- NaTl2YF6 in #225: DFT (PBE) unit cell volume (Z = 4) 726.8 Å³